Computed values

compound	functional	remark	result
In0.5Al0.3125Ga0.1875As/Zn0.8125Cd0.1875S0.4375Te0.5625 on InP(110)	HSE06+SOC	this method failed a lab check: barrier for electrons	conduction band offset E_c(Zn₀.₈₁₂₅Cd₀.₁₈₇₅S₀.₄₃₇₅Te₀.₅₆₂₅) − E_c(In₀.₅Al₀.₃₁₂₅Ga₀.₁₈₇₅As) 0.395 eV
GaN/Al0.5625Ga0.4375N on GaN(10−10)	HSE06+SOC	-	conduction band offset E_c(Al₀.₅₆₂₅Ga₀.₄₃₇₅N) − E_c(GaN) 0.554 eV; calculated band gap of GaN 3.22 eV; calculated band gap of Al₀.₅₆₂₅Ga₀.₄₃₇₅N 4.12 eV
GaN/In₀.₁₂₅Al₀.₆₈₇₅Ga₀.₁₈₇₅N interface, coherently strained to (101̄0)-oriented GaN	HSE06+SOC	-	conduction band offset E_c(In₀.₁₂₅Al₀.₆₈₇₅Ga₀.₁₈₇₅N) − E_c(GaN) 0.274 eV; calculated band gap of GaN 3.22 eV
K0.5Ag0.5NbO3/KTa0.5Nb0.5O3 on KTa0.5Nb0.5O3(001)	a dielectric-dependent hybrid+SOC	this method failed a lab check: barrier for electrons	conduction band offset E_c(KTa₀.₅Nb₀.₅O₃) − E_c(K₀.₅Ag₀.₅NbO₃) 0.233 eV
Si0.25Ge0.6875Sn0.0625/Si0.75Ge0.25 on Si0.5Ge0.5(001)	HSE06+SOC	-	conduction band offset E_c(Si₀.₇₅Ge₀.₂₅) − E_c(Si₀.₂₅Ge₀.₆₈₇₅Sn₀.₀₆₂₅) -0.333 eV; valence band offset E_v(Si₀.₂₅Ge₀.₆₈₇₅Sn₀.₀₆₂₅) − E_v(Si₀.₇₅Ge₀.₂₅) 0.571 eV; calculated band gap of Si₀.₂₅Ge₀.₆₈₇₅Sn₀.₀₆₂₅ 0.631 eV; calculated band gap of Si₀.₇₅Ge₀.₂₅ 0.869 eV
In₀.₅₆₂₅Ga₀.₄₃₇₅As₀.₀₆₂₅Sb₀.₉₃₇₅/In₀.₁₂₅Al₀.₈₇₅As₀.₄₃₇₅Sb₀.₅₆₂₅ interface, coherently strained to (001)-oriented In₀.₁₂₅Al₀.₈₇₅Sb	HSE06+SOC	-	conduction band offset E_c(In₀.₁₂₅Al₀.₈₇₅As₀.₄₃₇₅Sb₀.₅₆₂₅) − E_c(In₀.₅₆₂₅Ga₀.₄₃₇₅As₀.₀₆₂₅Sb₀.₉₃₇₅) 0.500 eV; valence band offset E_v(In₀.₅₆₂₅Ga₀.₄₃₇₅As₀.₀₆₂₅Sb₀.₉₃₇₅) − E_v(In₀.₁₂₅Al₀.₈₇₅As₀.₄₃₇₅Sb₀.₅₆₂₅) 0.488 eV; calculated band gap of In₀.₅₆₂₅Ga₀.₄₃₇₅As₀.₀₆₂₅Sb₀.₉₃₇₅ 0.190 eV; calculated band gap of In₀.₁₂₅Al₀.₈₇₅As₀.₄₃₇₅Sb₀.₅₆₂₅ 1.18 eV
InAlP (In content 25%)/InGaAs (In content 6.25%) interface, coherently strained to (001)-oriented GaAs	HSE06+SOC	-	conduction band offset E_c(In₀.₀₆₂₅Ga₀.₉₃₇₅As) − E_c(In₀.₂₅Al₀.₇₅P) -0.002 eV; valence band offset E_v(In₀.₂₅Al₀.₇₅P) − E_v(In₀.₀₆₂₅Ga₀.₉₃₇₅As) -0.856 eV; calculated band gap of In₀.₂₅Al₀.₇₅P 2.049 eV; calculated band gap of In₀.₀₆₂₅Ga₀.₉₃₇₅As 1.191 eV
MgSe/Zn₀.₁₂₅Mg₀.₈₇₅S₀.₁₈₇₅Se₀.₈₁₂₅ interface, coherently strained to (001)-oriented InP	HSE06+SOC	-	conduction band offset E_c(Zn₀.₁₂₅Mg₀.₈₇₅S₀.₁₈₇₅Se₀.₈₁₂₅) − E_c(MgSe) -0.106 eV; valence band offset E_v(MgSe) − E_v(Zn₀.₁₂₅Mg₀.₈₇₅S₀.₁₈₇₅Se₀.₈₁₂₅) -0.057 eV; calculated band gap of MgSe 3.524 eV; calculated band gap of Zn₀.₁₂₅Mg₀.₈₇₅S₀.₁₈₇₅Se₀.₈₁₂₅ 3.361 eV
In0.6875Al0.3125As0.625P0.375/In0.6875Al0.25Ga0.0625As on InP(001)	HSE06+SOC	-	conduction band offset E_c(In₀.₆₈₇₅Al₀.₂₅Ga₀.₀₆₂₅As) − E_c(In₀.₆₈₇₅Al₀.₃₁₂₅As₀.₆₂₅P₀.₃₇₅) -0.247 eV; valence band offset E_v(In₀.₆₈₇₅Al₀.₃₁₂₅As₀.₆₂₅P₀.₃₇₅) − E_v(In₀.₆₈₇₅Al₀.₂₅Ga₀.₀₆₂₅As) -0.199 eV; calculated band gap of In₀.₆₈₇₅Al₀.₃₁₂₅As₀.₆₂₅P₀.₃₇₅ 1.358 eV; calculated band gap of In₀.₆₈₇₅Al₀.₂₅Ga₀.₀₆₂₅As 0.911 eV
In0.5Ga0.5As0.5Sb0.5/In0.5Al0.5P0.3125Sb0.6875 on GaSb(001)	HSE06+SOC	-	conduction band offset E_c(In₀.₅Al₀.₅P₀.₃₁₂₅Sb₀.₆₈₇₅) − E_c(In₀.₅Ga₀.₅As₀.₅Sb₀.₅) 0.716 eV; valence band offset E_v(In₀.₅Ga₀.₅As₀.₅Sb₀.₅) − E_v(In₀.₅Al₀.₅P₀.₃₁₂₅Sb₀.₆₈₇₅) 0.092 eV; calculated band gap of In₀.₅Ga₀.₅As₀.₅Sb₀.₅ 0.335 eV; calculated band gap of In₀.₅Al₀.₅P₀.₃₁₂₅Sb₀.₆₈₇₅ 1.143 eV
CdTe/Cd₀.₅₆₂₅Mg₀.₄₃₇₅Se₀.₃₇₅Te₀.₆₂₅ interface, coherently strained to (001)-oriented CdTe	HSE06+SOC	-	conduction band offset E_c(Cd₀.₅₆₂₅Mg₀.₄₃₇₅Se₀.₃₇₅Te₀.₆₂₅) − E_c(CdTe) 0.105 eV; valence band offset E_v(CdTe) − E_v(Cd₀.₅₆₂₅Mg₀.₄₃₇₅Se₀.₃₇₅Te₀.₆₂₅) 0.340 eV; calculated band gap of CdTe 1.266 eV; calculated band gap of Cd₀.₅₆₂₅Mg₀.₄₃₇₅Se₀.₃₇₅Te₀.₆₂₅ 1.711 eV
InGaAs (In content 75%)/In₀.₂₅Al₀.₆₈₇₅Ga₀.₀₆₂₅As₀.₅₆₂₅Sb₀.₄₃₇₅ interface, coherently strained to (001)-oriented InP	HSE06+SOC	-	conduction band offset E_c(In₀.₂₅Al₀.₆₈₇₅Ga₀.₀₆₂₅As₀.₅₆₂₅Sb₀.₄₃₇₅) − E_c(In₀.₇₅Ga₀.₂₅As) 1.10 eV; valence band offset E_v(In₀.₇₅Ga₀.₂₅As) − E_v(In₀.₂₅Al₀.₆₈₇₅Ga₀.₀₆₂₅As₀.₅₆₂₅Sb₀.₄₃₇₅) -0.0811 eV; calculated band gap of In₀.₇₅Ga₀.₂₅As 0.448 eV; calculated band gap of In₀.₂₅Al₀.₆₈₇₅Ga₀.₀₆₂₅As₀.₅₆₂₅Sb₀.₄₃₇₅ 1.46 eV